| compound | space group | system | method | remark | result |
|---|---|---|---|---|---|
| quartz (silicon dioxide) | P3221, no. 154 | S_O–F_i center | r2SCAN | F_i can rearrange into a lower defect | binding energy (positive if they attract) (S_O(+1) + F_i(0) → S_O–F_i(+1)) 2.59 eV; binding energy (positive if they attract) (S_O(0) + F_i(0) → S_O–F_i(0)) 2.02 eV; binding energy (positive if they attract) (S_O(0) + F_i(-1) → S_O–F_i(-1)) 0.45 eV |
| Ce2YN3 | Immm, no. 71 | - | HSE06 | - | computed band gap 0.00 eV |
| NaAlGe | P4/nmm, no. 129 | - | r2SCAN + SOC | The undoped crystal's own electrons and holes change the coefficient by 10 μV/K or more up to 10²⁰ per cm³ at 300 K, up to 10²¹ at 600 K and up to 10²¹ at 900 K, and the second set's often at heavier doping and lower temperature too. Those values hang on the overlap, and on giving electrons and holes the same relaxation time. r2SCAN can close a real gap. HSE06 gives these bands no gap | undoped Seebeck coefficient (300 K) 36 μV/K; undoped Seebeck coefficient (600 K) 51 μV/K; undoped Seebeck coefficient (900 K) 50 μV/K |
| Sr4ZnIr3O12 | P-1, no. 2 | - | r2SCAN | - | states at the Fermi level per eV per atom of its element (Sr 4d) 0.021; states at the Fermi level per eV per atom of its element (Zn 3d) 0.005; states at the Fermi level per eV per atom of its element (Ir 5d) 0.55; states at the Fermi level per eV per atom of its element (O 2p) 0.095 |
| AgCoS2 | P63/mmc, no. 194 | - | r2SCAN | - | energy above hull 0.0 meV/atom; cohesive energy 3.78 eV/atom; density 5.59 g/cm³ |
| CuAu-ordered GaAlAs2 | - | point defect C_As, in the growth environment that most promotes this defect | r2SCAN with HSE06 band edges | - | formation energy with Fermi level in mid gap 1.25 eV |
| CaCuGeO4·H2O | P21/c, no. 14 | - | r2SCAN | - | bulk over shear modulus 1.97; longitudinal sound speed 6.07 km/s; transverse sound speed 3.34 km/s; mean sound speed 3.72 km/s; Debye temperature 497 K; minimum lattice thermal conductivity 1.4 W/(m K) |
| SrCa2O3 | P-3m1 | electrons | r2SCAN + SOC | - | highest power factor over relaxation time (300 K) 11 ×10¹⁰ W/(m K² s); highest power factor over relaxation time (600 K) 31 ×10¹⁰ W/(m K² s); highest power factor over relaxation time (900 K) 54 ×10¹⁰ W/(m K² s) |